DFT results

Compound & Space group & Case & Theory & Median free path ℓ of the phonons that carry heat [nm] & Median heat-carrier speed [km/s] & Median τ of heat-carrying phonons [ps] \\
\hline
Hg2GeSiP4 & I-4 & at 600 K & r2SCAN & 38 & 2.0 & 14 \\
zinc blende SZn & - & 600 K & r2SCAN & 120 & 2.7 & 39 \\
As2MnO6 & P-31m, #162 & 600 K & r2SCAN+U & 13 & 3.6 & 3.8 \\
orthorhombic As2O5 & - & 600 K & r2SCAN & 6.2 & 2.8 & 2.3 \\
B2Be2CaFKO6 & P-31c, #163 & 300 K & r2SCAN & 10 & 3.3 & 3.2 \\
MnCu3 & Pm-3m & at 600 K & r2SCAN & 3.1 & 2.5 & 1.3 \\
O6Sr2TaTm & P21/c, #14 & 300 K & r2SCAN & 19 & 2.7 & 7.4 \\
Mg2MnO6Sb & P1, #1 & 300 K & r2SCAN+U & 57 & 4.1 & 12 \\
CaSb2SrZn & Cmc21, #36 & 600 K & r2SCAN+rVV10 & 7.3 & 1.9 & 4.0 \\
MnRh2Se2Te2 & C2/m, #12 & 300 K & r2SCAN & 16 & 2.0 & 7.8 \\
I6K2Re & P21/c, #14 & 300 K & r2SCAN+rVV10 & 12 & 1.1 & 9.7 \\